According to DFT (r2SCAN), Ga₈Fe₄La (space group #139) has an E above hull of 52 meV atom⁻¹, a cohesive energy Ec of 3.72 eV per atom, a density of states at the Fermi level of 0.39 per eV per atom, a bare Sommerfeld coefficient of 11.8 mJ/(mol K²) and a volumetric mass density of 7.63 g cm⁻³. At the DFT (r2SCAN) level, Mg2Ir2B (space group Immm) shows an E above hull of 0.0 meV atom⁻¹, a cohesive energy Ec of 5.34 eV per atom, a density of states at the Fermi level of 0.22 per eV per atom, a bare Sommerfeld coefficient of 2.55 mJ/(mol K²), a volumetric mass density of 10.2 g cm⁻³ and a formation energy with SOC of -0.550 eV per atom. At the DFT (r2SCAN) level, Al₅Co₂Ti (space group #139) shows an E above hull of 19 meV atom⁻¹, a cohesive energy Ec of 4.48 eV per atom, a density of states at the Fermi level of 0.47 per eV per atom, a bare Sommerfeld coefficient of 8.88 mJ/(mol K²) and a volumetric mass density of 4.62 g cm⁻³. According to DFT (r2SCAN), ZnMn₃N antiperovskite has an E above hull of 0.0 meV atom⁻¹, a cohesive energy Ec of 3.56 eV per atom, a density of states at the Fermi level of 0.37 per eV per atom, a bare Sommerfeld coefficient of 4.40 mJ/(mol K²) and a volumetric mass density of 6.62 g cm⁻³. According to DFT (r2SCAN), Co₂La₈Ca (space group #12) has an E above hull of 67 meV atom⁻¹, a cohesive energy Ec of 3.89 eV per atom, a density of states at the Fermi level of 0.94 per eV per atom, a bare Sommerfeld coefficient of 24.3 mJ/(mol K²) and a volumetric mass density of 5.88 g cm⁻³. According to DFT (r2SCAN), ZrV2B6 (space group P6/mmm) has an E above hull of 89 meV atom⁻¹, a cohesive energy Ec of 6.58 eV per atom, a density of states at the Fermi level of 0.40 per eV per atom, a bare Sommerfeld coefficient of 8.46 mJ/(mol K²) and a volumetric mass density of 5.43 g cm⁻³. According to DFT (r2SCAN), Ir₆NiFe₂ (space group #136) has an E above hull of 50 meV atom⁻¹, a cohesive energy Ec of 6.36 eV per atom, a density of states at the Fermi level of 0.79 per eV per atom, a bare Sommerfeld coefficient of 16.83 mJ/(mol K²), a volumetric mass density of 18.19 g cm⁻³ and a formation energy with SOC of -0.064 eV per atom. At the DFT (r2SCAN) level, Mn7InN2 (space group P4/mmm) shows an E above hull of 1 meV atom⁻¹, a cohesive energy Ec of 3.78 eV per atom, a density of states at the Fermi level of 0.53 per eV per atom, a bare Sommerfeld coefficient of 12.5 mJ/(mol K²) and a volumetric mass density of 6.72 g cm⁻³.